tetragonal HfZrTiAl [I-4m2] by DFT-r2SCAN (remark: metallic, and in good metals electrons carry most of the heat) => bulk-to-shear modulus ratio 1.85, longitudinal speed of sound 4.75 km s⁻¹, vt 2.66 km s⁻¹, Debye sound velocity vD 2.96 km s⁻¹, characteristic Debye temperature Θ 328 K, κL,min 0.77 W m⁻¹ K⁻¹
orthorhombic Sc3AlC3 [Pmma] by DFT-r2SCAN (remark: metallic, and in good metals electrons carry most of the heat) => bulk-to-shear modulus ratio 1.56, longitudinal speed of sound 7.70 km s⁻¹, vt 4.53 km s⁻¹, Debye sound velocity vD 5.02 km s⁻¹, characteristic Debye temperature Θ 611 K, κL,min 1.6 W m⁻¹ K⁻¹